According to DFT (r2SCAN), magnesium indium sulfide (MgIn$_{2}$S$_{4}$) (Pnma) has an energy above hull of 27 meV/atom, a cohesive energy of 3.64 eV/atom and a density of 4.02 g/cm³. In experiments on MgIn2S4 (spinel, Fd-3m), the density is 4.132 g/cm³ (X-ray density).

According to DFT (r2SCAN), FeSbTe (Pmn2$_{1}$) has a mean Bader basin volume (Fe) of 12.8 Å³, a mean Bader basin volume (Sb) of 24.6 Å³ and a mean Bader basin volume (Te) of 26.7 Å³.

At the r2SCAN shifted to the HSE06 gap level, LiBaLuS$_{3}$ (Cmcm) shows a refractive index at 589 nm (along a) of 2.40, a refractive index at 589 nm (along b) of 2.33 and a refractive index at 589 nm (along c) of 2.35.

At the DFT (r2SCAN) level, the YSn$_{2}$ (041) surface (Cmcm) shows a work function of 4.27 eV.

According to DFT (r2SCAN), MoMn2GeN (P4/mbm) has a states at the Fermi level per eV per atom of its element (Mo 4d) of 0.98, a states at the Fermi level per eV per atom of its element (Mn 3d) of 0.49, a states at the Fermi level per eV per atom of its element (Ge 4s) of 0.035, a states at the Fermi level per eV per atom of its element (Ge 4p) of 0.20 and a states at the Fermi level per eV per atom of its element (N 2p) of 0.078.

According to hybrid DFT (HSE06), MnTeS$_{2}$ (R-3m) (under biaxial strain of +1% in the (0001) plane) has a net magnetic moment of 1.02 μB/atom.

At the DFT (r2SCAN) level, GaTi$_{8}$N$_{4}$ (I4/m) (remark: metallic, and in good metals electrons carry most of the heat) shows a bulk over shear modulus of 2.44, a longitudinal sound speed of 7.34 km/s, a transverse sound speed of 3.78 km/s, a mean sound speed of 4.23 km/s, a Debye temperature of 543 K and a minimum lattice thermal conductivity of 1.5 W/(m K).

At the DFT (r2SCAN) level, Ba$_{2}$NiIrGa$_{6}$ (R-3m) shows an electrons per atom (filled shells, Ba 5p) of 5.9, a band centre from the Fermi level (filled shells, Ba 5p) of -13.95 eV, an electrons per atom (filled shells, Ni 3d) of 8.9, a band centre from the Fermi level (filled shells, Ni 3d) of -2.37 eV, an electrons per atom (filled shells, Ir 5d) of 8.1 and a band centre from the Fermi level (filled shells, Ir 5d) of -3.29 eV.

According to DFT (r2SCAN), GdScSi (I4/mmm) has a rms displacement at 298 K (Gd, c) of 0.073 Å, a rms displacement at 298 K (Gd, perpendicular to c) of 0.084 Å, a rms displacement at 298 K (Sc, c) of 0.098 Å, a rms displacement at 298 K (Sc, perpendicular to c) of 0.084 Å, a rms displacement at 298 K (Si, c) of 0.079 Å and a rms displacement at 298 K (Si, perpendicular to c) of 0.084 Å.

According to r2SCAN with HSE06 band edges, La on Ba's site in Ba2Si3O8 (P21/c) (site 4e at 0.08 0.23 0.11) (remark: further charges may be stable) has a unpaired electrons (charge +1) of 0.00 and a unpaired electrons (charge 0) of 1.

At the r2SCAN+rVV10 level, Ba$_{4}$PtSBr$_{2}$ (P2/m) shows a mean Bader basin volume (Ba) of 29.6 Å³, a mean Bader basin volume (Pt) of 44.0 Å³, a mean Bader basin volume (S) of 36.9 Å³ and a mean Bader basin volume (Br) of 42.2 Å³.

According to DFT (r2SCAN), Mg5NbRh6 (Cmmm) has a mean interband ε2 from 800 to 2500 nm of 31.

According to DFT (r2SCAN), Sr$_{3}$Ir$_{2}$O$_{8}$ (P-62c) has a bulk modulus of 109 GPa.

At the DFT (r2SCAN) level, LaMg$_{2}$Pd (Cmcm) shows a resistivity rise at 300 K of 0.35 % per K, a resistivity at 77 K of 8.4 μΩ cm, a resistivity of 8nm wire along best of three axes at 300 K of 39 μΩ cm, a current weighted mean free path at 300 K of 5.3 nm, a Drude lifetime at 300 K of 11 fs and an electronic thermal conductivity by Wiedemann Franz at 300 K of 17 W/(m K).

According to DFT (r2SCAN), the ordered Sn$_{0.75}$Ge$_{0.25}$ (001) surface (P-4m2) (outermost layer Sn, subsurface Ge) has a work function of 4.36 eV.

At the r2SCAN+rVV10 level, Rb2Mn3S4 (Ibam) shows an energy above hull of 0.0 meV/atom, a cohesive energy of 4.02 eV/atom and a density of 3.56 g/cm³. When it is measured, the density is 3.37 g/cm³ (orthorhombic, Cs2Mn3S4 type, single crystal, pycnometry).